DFT results

At the r2SCAN+rVV10 level, TaRuS4 (space group Amm2, orthorhombic) shows a N(E_F) with SOC of 0.31 per eV per atom and a cohesive energy E_c including the spin-orbit interaction of 5.31 eV/atom.
According to r²SCAN, MoPt2Ge2Si (space group Pmc2_1, orthorhombic) has a N(E_F) with SOC of 0.20 per eV per atom.
According to r²SCAN, SrPd2Sn4 (space group Pnma) has a N(E_F) with SOC of 0.41 per eV per atom.
According to r²SCAN, LaMgAu2Zn (space group I-4m2, tetragonal) has a N(E_F) with SOC of 0.58 per eV per atom.
According to r²SCAN, Au2Be (space group I4/mmm) has a N(E_F) with SOC of 0.24 per eV per atom.
At the r²SCAN level, Ca2NiIrN2 (space group Pmmm, orthorhombic) shows a N(E_F) with SOC of 0.39 per eV per atom and a cohesive energy E_c including the spin-orbit interaction of 4.86 eV/atom.
According to r²SCAN, LaRuSbO (space group P4/nmm, tetragonal) has a N(E_F) with SOC of 0.29 per eV per atom.
At the r²SCAN level, NaCuOsO5 (space group C2/c, monoclinic) shows a N(E_F) with SOC of 0.05 per eV per atom and a cohesive energy E_c including the spin-orbit interaction of 4.50 eV/atom.
At the r²SCAN level, Sr3In3Sn (space group C2/m, monoclinic) shows a N(E_F) with SOC of 0.42 per eV per atom.
According to r²SCAN, MgHfCuIn (space group P4mm) has a N(E_F) with SOC of 0.58 per eV per atom.
According to r²SCAN, Pd7InBi2P2 (space group I4/mmm, tetragonal) has a N(E_F) with SOC of 0.32 per eV per atom.
At the r2SCAN+U level, EuAmZrVO6 (space group Cm, monoclinic) shows a N(E_F) with SOC of 0.99 per eV per atom.
At the r2SCAN+rVV10 level, Ba5Sb2P (space group C2/c, monoclinic) shows a N(E_F) with SOC of 0.04 per eV per atom.
According to r²SCAN, ZrCoNiSn (space group F-43m, cubic) has a N(E_F) with SOC of 0.41 per eV per atom.
At the r2SCAN+rVV10 level, TiSb3S8 (space group R-3m) shows a N(E_F) with SOC of 0.25 per eV per atom.
According to r²SCAN, Co3Pt (space group I4/mmm, tetragonal) has a N(E_F) with SOC of 0.84 per eV per atom and a cohesive energy E_c including the spin-orbit interaction of 4.82 eV/atom.
At the r²SCAN level, BaMg2Pb2 (space group P4/nmm, tetragonal) shows a N(E_F) with SOC of 0.27 per eV per atom.
According to r²SCAN, Sc3Au2In (space group P-3m1) has a N(E_F) with SOC of 0.55 per eV per atom.
At the r²SCAN level, Sr4Ir6O19 (space group I23, cubic) shows a N(E_F) with SOC of 0.41 per eV per atom.
At the r²SCAN level, CaPd4Sn12 (space group Im-3, cubic) shows a N(E_F) with SOC of 0.46 per eV per atom.
At the r²SCAN level, Ti4TaIn (space group C2/m, monoclinic) shows a N(E_F) with SOC of 1.03 per eV per atom.
According to r²SCAN, SrAu6Si2 (space group P4/mmm, tetragonal) has a N(E_F) with SOC of 0.27 per eV per atom.
At the r²SCAN level, PuAgAsO (space group P4/nmm) shows a N(E_F) with SOC of 0.50 per eV per atom.
At the r²SCAN level, ThZnGe2 (space group I4/mmm, tetragonal) shows a N(E_F) with SOC of 0.12 per eV per atom.
According to r²SCAN, La6Pt13In4 (space group Im-3m) has a N(E_F) with SOC of 0.37 per eV per atom.
According to r²SCAN, Ba2Au2In (space group P4/mbm, tetragonal) has a N(E_F) with SOC of 0.66 per eV per atom.
At the r2SCAN+rVV10 level, Bi2In3S7 (space group Cmc21) shows a N(E_F) with SOC of 0.30 per eV per atom.
At the r²SCAN level, Hf8N5 (space group P-4m2, tetragonal) shows a N(E_F) with SOC of 0.44 per eV per atom and a cohesive energy E_c including the spin-orbit interaction of 7.02 eV/atom.
At the r²SCAN level, Y2HfPd9 (space group P4/mmm, tetragonal) shows a N(E_F) with SOC of 0.25 per eV per atom.
According to r²SCAN, Hf3Ir2Ga3 (space group P-62m, hexagonal) has a N(E_F) with SOC of 0.33 per eV per atom.
At the r²SCAN level, YAu2Ga3 (space group C2/m) shows a N(E_F) with SOC of 0.34 per eV per atom.
According to r2SCAN+rVV10, Y5Bi2Sb2 (space group Cmce, orthorhombic) has a N(E_F) with SOC of 0.49 per eV per atom.